Computed values

Crystal; Space group; System; Theory; Remark; Result
YRuIn3; Pm-3m; -; r²SCAN; -; "unscreened free-electron (Drude) plasma energy 3.23 eV; ħω of the lowest plasmon 13.75 eV; total solar absorptance of an opaque surface 47 %; T_vis of a 10 nm film 24 %; absorptive part ε_2 of the interband dielectric function averaged from 800 to 2500 nm 25"
sulvanite-type NbCu3Te4; -; F_Te; HSE; further charges may be stable; "charge-state transition level (+/0) referenced to the VBM 1.01 eV; charge-state transition level (+/0) under the CBM 0.52 eV"
Ag3ClF4; Cc, monoclinic; -; r²SCAN; -; "convex hull distance ΔE_hull 16 meV atom⁻¹; atomization energy per atom 2.82 eV atom⁻¹; calculated density 5.35 g/cm³"
InYBa2Te5; Cmc21, orthorhombic; -; PBE+D3; -; ΔE_f -1.32 eV atom⁻¹
GaScO3; P63/mmc, hexagonal; -; GGA-PBEsol; -; lowest optical-branch frequency at the BZ center (negative for an imaginary mode) 110.7 cm⁻¹
CuTi2H2; I4/mmm, tetragonal; -; r²SCAN; -; "3d orbital population per Ti atom (occupied states) 3.0; Ti 3d-band center vs. E_F (occupied states) -2.28 eV; 3d orbital population per Cu atom (occupied states) 9.6; Cu 3d-band center vs. E_F (occupied states) -3.45 eV; 1s orbital population per H atom (occupied states) 1.2; H 1s-band center vs. E_F (occupied states) -6.57 eV"
Co2VTi3; P4/mmm, tetragonal; -; r²SCAN; -; "partial DOS of Ti 3d states at E_F per eV and Ti atom 0.94; partial DOS of V 3d states at E_F per eV and V atom 1.26; partial DOS of Co 3d states at E_F per eV and Co atom 0.26"
GaAsP (P fraction 0.875)/AlGaAs (Al fraction 0.4375) heterojunction, pseudomorphic on GaAs(001); -; -; HSE06+SOC; -; "conduction-band offset (Al0.4375Ga0.5625As minus GaAs0.125P0.875) 0.287 eV; valence-band offset (GaAs0.125P0.875 minus Al0.4375Ga0.5625As) 0.0142 eV; theoretical E_g(GaAs0.125P0.875) 1.61 eV; theoretical E_g(Al0.4375Ga0.5625As) 1.92 eV"